potassium sodium lithium phosphide KNaLiP7 [Pbca, #61] by Slack's formula on r²SCAN's elastic constants => lattice thermal conductivity estimated with the Slack equation at 300 K 0.1 W/m·K